Calculated properties

PBEsol run on ScTiRu6B (P42/mmc) finished: reflectivity at 589 nm = 59.76 %, k at 589 nm = 3.835, index of refraction at 193 nm = 1.088, k at 193 nm = 2.211
LC-ωPBE run on Cu2ZnSiSSe3 (Cm, monoclinic) finished: reflectivity at 589 nm = 13.05 %, index of refraction at 589 nm = 2.131, k at 589 nm = 0.000, index of refraction at 193 nm = 2.617, k at 193 nm = 0.003
r²SCAN run on silver copper gallium sulfide AgCu2GaS4 (Pmn21, orthorhombic), -1% strain applied along the [001] axis finished: reflectivity at 589 nm = 3.846 %, index of refraction at 589 nm = 1.275, k at 589 nm = 0.358, index of refraction at 193 nm = 2.239, k at 193 nm = 1.357
MGGAC run on tantalum arsenide TaAs (Pnma, orthorhombic) finished: reflectivity at 589 nm = 45.40 %, index of refraction at 589 nm = 3.484, k at 589 nm = 2.327, index of refraction at 193 nm = 2.419, k at 193 nm = 2.364